* La$_3$BCCl$_3$ [No. 11], (10$\bar{1}$) face, outermost layer Cl, subsurface Cl and La: r2SCAN surface energy 0.3 J/m^2
* PdMnAsO$_6$ [No. 15]: HSE06 theoretical direct band gap 1.56 eV
* NiAs-type MnSe: HSE06 magnetic moment per atom 0.0 μ_B/atom
* Au$_{12}$VMg$_3$ [No. 123]: r2SCAN average Bader volume per Mg atom 5.6 Å^3, average Bader volume per V atom 11.1 Å^3, average Bader volume per Au atom 20.7 Å^3